Ta3WB3 (space group R3m) | r²SCAN | volume: 12.9 Å³ per atom
K3ScBr6 (space group P21/c) | r2SCAN+rVV10 | volume: 32.9 Å³ per atom
AgIn5S4Se4 (space group P-42m) | r²SCAN | volume: 27.6 Å³ per atom
TiPt2Cu (space group I4/mmm) | r²SCAN | volume: 14.3 Å³ per atom